First-principles data

With HSE06, we obtain for FeAlF6 in P-31c, #163 a largest sphere-integrated Fe moment magnitude of 4.16 μB.
With HSE06, we obtain for La2CoMnO6 in R-3 a largest sphere-integrated Mn moment magnitude of 2.75 μB and a largest sphere-integrated Co moment magnitude of 2.55 μB.